Computed values

titanium iridium cobalt germanide (TiIrCoGe) (space group I$\bar{4}$m2, #119), +2% [001] uniaxial strain, lateral dimensions fixed by DFT (PBEsol) → lowest zone-center optical phonon frequency (negative if imaginary) 112.0 cm⁻¹
L12 InPt$_{3}$ (space group Pm$\bar{3}$m, #221), +0.75% axial strain in the [111] direction by optB88-vdW → lowest zone-center optical phonon frequency (negative if imaginary) 90.58 cm⁻¹
PbIn$_{2}$Cl$_{2}$Br$_{2}$ (space group C2/m, #12) by rVV10 → lowest zone-center optical phonon frequency (negative if imaginary) 23.25 cm⁻¹
ordered NaSn$_{0.5}$Ge$_{0.5}$Br$_{3}$ (space group R3, #146) by DFT (PBEsol) → lowest zone-center optical phonon frequency (negative if imaginary) 37.92 cm⁻¹
AlB2-type YSi$_{2}$, +1.6% [0001] uniaxial strain, lateral dimensions fixed by DFT-LDA → lowest zone-center optical phonon frequency (negative if imaginary) 115.0 cm⁻¹
potassium silver fluoride (KAgF$_{6}$) (space group R$\bar{3}$m, #166), at p = 4.5 GPa by DFT-LDA → lowest zone-center optical phonon frequency (negative if imaginary) -84.31 cm⁻¹, relative permittivity ε$_{r}$ (electronic contribution, averaged over directions) 3.843, directionally averaged long-wavelength refractive index 1.960
HgZnCuBTe$_{4}$ (space group I$\bar{4}$, #82) by DFT-LDA → lowest zone-center optical phonon frequency (negative if imaginary) 35.09 cm⁻¹
Ca3Cd2P4 (space group C2/m) by r2SCAN meta-GGA → lowest zone-center optical phonon frequency (negative if imaginary) 75.76 cm⁻¹
hexagonal Mn$_{3}$Ge, -1.5% axial strain in the [0001] direction by MACE-MPA-0 (machine-learned potential) → lowest zone-center optical phonon frequency (negative if imaginary) 83.28 cm⁻¹
GaAsSiO (space group P4/nmm, #129), cell parameters taken from CrAsSiO by r2SCAN meta-GGA → lowest zone-center optical phonon frequency (negative if imaginary) -43.14 cm⁻¹
CrMn$_{2}$Ni intermetallic (space group Fm$\bar{3}$m, #225), +2.4% isotropic strain within the (001) plane by MEAM (force field) → lowest zone-center optical phonon frequency (negative if imaginary) 134.9 cm⁻¹
ordered K$_{1.5}$Rb$_{0.5}$InSb (space group Pm, #6) by DFT (PBEsol) → lowest zone-center optical phonon frequency (negative if imaginary) 23.49 cm⁻¹
NbHf$_{3}$C$_{2}$N$_{2}$ (space group Cmmm, #65) by PET-OMat-S (machine-learned potential) → lowest zone-center optical phonon frequency (negative if imaginary) 78.41 cm⁻¹
InAl2GaBAs5 (space group Cm) by DFT (PBEsol) → lowest zone-center optical phonon frequency (negative if imaginary) 48.52 cm⁻¹
HfBa$_{2}$S$_{2}$Se$_{2}$ (space group I4/mmm, #139), +1.2% isotropic strain within the (001) plane by rVV10+SOC → lowest zone-center optical phonon frequency (negative if imaginary) 56.45 cm⁻¹
K$_{3}$H$_{2}$F (space group Immm, #71) by DFT (PBEsol) → lowest zone-center optical phonon frequency (negative if imaginary) 92.51 cm⁻¹, relative permittivity ε$_{r}$ (electronic contribution, averaged over directions) 2.539, directionally averaged long-wavelength refractive index 1.594
CaMgIn intermetallic (space group P4/nmm, #129) by DFT (PBEsol) → lowest zone-center optical phonon frequency (negative if imaginary) 70.81 cm⁻¹
CsRbLi4BiSb (space group Pmm2), external pressure of 2 GPa by r2SCAN meta-GGA → lowest zone-center optical phonon frequency (negative if imaginary) 42.80 cm⁻¹
Fe2Co2Al (space group R-3m) by DFT (PBEsol) → lowest zone-center optical phonon frequency (negative if imaginary) 216.7 cm⁻¹
Ta3W2 (space group R-3m) by HSE06 hybrid DFT → lowest zone-center optical phonon frequency (negative if imaginary) 147.4 cm⁻¹
Ti$_{2}$VSiC$_{4}$ (space group P3m1, #156), -0.5% axial strain in the [11$\bar{2}$0] direction by DFT (PBEsol) → lowest zone-center optical phonon frequency (negative if imaginary) 85.12 cm⁻¹
TaCo8 (space group I4/mmm) by EAM (force field) → lowest zone-center optical phonon frequency (negative if imaginary) 130.2 cm⁻¹
ordered Mg$_{0.25}$Hg$_{0.75}$S (space group P3m1, #156) by PET-OMat-S (machine-learned potential) → lowest zone-center optical phonon frequency (negative if imaginary) 24.58 cm⁻¹
wolframite-type WMgO$_{4}$ (space group P2/c, #13) by r2SCAN meta-GGA → lowest zone-center optical phonon frequency (negative if imaginary) 97.71 cm⁻¹